| Crystal | Symmetry | Method | Remark | Result |
|---|---|---|---|---|
| monoclinic Y₂V₃Ge₄ | P2₁/c, No. 14 | r²SCAN | - | net magnetisation per formula unit 0.00 Bohr magnetons |
| rhombohedral Cs₃Rb₃VBr₈ | R3̄m, No. 166 | r²SCAN+U+rVV10 | - | magnetic moment per formula unit 3.0 μB |
| monoclinic LaLu₂O₃F₃ | Cm, No. 8 | HSE06 | - | magnetic moment per formula unit 0.00 μB |
| tetragonal TiGa₂Ge | I4̄m2, No. 119 | r²SCAN | - | magnetic moment 0.00 μB per formula unit |
| AlB2-type CrB2 | P6/mmm | r²SCAN | other calculations of this phase find no net moment | total magnetic moment per formula unit 2.03 μB |
| cubic RuCuGa₂ | Fm3̄m, No. 225 | r²SCAN | - | total spin moment 0.00 μB per formula unit |
| MnPO4·H2O | C2/c | r²SCAN+U | - | magnetic moment 0.00 μB/formula unit |
| trigonal CuInSe₂ | P3m1, No. 156 | r²SCAN+rVV10 | - | total spin moment 0.00 μB/formula unit |
| trigonal CoPd₂Be₁₅ | P3m1, No. 156 | r²SCAN | - | net magnetic moment 0.00 μB/formula unit |
| GaAl3O6 | R32 | r²SCAN | - | total magnetization 0.00 μB per formula unit |
| monoclinic Gd₂Ta₂O₇Cl₂ | C2/m, No. 12 | r²SCAN | - | magnetic moment per formula unit 0.00 μB |
| rhombohedral GaAl₂Si₄As₃ | R3m, No. 160 | r²SCAN+rVV10 | - | total spin moment per formula unit 0.00 μB |